DFT results

- alpha-Al4SiC4: G₀W₀@r²SCAN, before the exciton calculated Eg (G0W0, no excitonic correction) 2.20 eV
- gillespite II (BaFeSi4O10): r²SCAN+U C11 105 GPa, C12 22.7 GPa, C13 26.2 GPa, C22 161 GPa, C23 42.4 GPa, C33 82.0 GPa
- In3GaSe2S2 (space group Cm): HSE06+D3(BJ) minimum optical phonon frequency ω_min at the Γ point (imaginary modes negative) 49.86 cm^-1
- TaV4Pd (space group #65): DFT (r2SCAN) ρ_calc 9.460 g/cm3, mean nearest-neighbor separation 2.514 Å, a-axis length 4.480 Å, b-axis length 12.54 Å, c-axis lattice parameter 3.068 Å, mean interatomic distance between vanadium and its 8 nearest neighbouring atoms 2.635 Å
- La2Zn15In2 (space group #166): DFT (r2SCAN) CIELAB lightness L* 87, CIE 1976 a* coordinate -2, CIELAB b* 0.00, metric chroma C*ab 2
- koechlinite (Bi2MoO6), (100) surface plane, top layer O (out of 3 O), then 2 O (out of 3 O) and O, from the bulk band edges: hybrid DFT (HSE06) surface ionisation energy 7.82 eV
- MgCd4SSe4 (space group #160): r²SCAN+rVV10+SOC hole effective mass mh* harmonically averaged over directions 0.314 m_0
- SrMg5Pd2 (space group Immm): DFT (r2SCAN) atomic volume 22.9 Å³ per atom